{"compound": "rhombohedral La8Sb3Te4S", "space_group": "R-3m, rhombohedral", "method": "r²SCAN+rVV10", "N(EF) [per eV per atom]": 0.47}
{"compound": "orthorhombic KRbAg2O4 (potassium rubidium silver oxide)", "space_group": "Amm2, orthorhombic", "method": "GGA-PBEsol", "static k value": 6.9}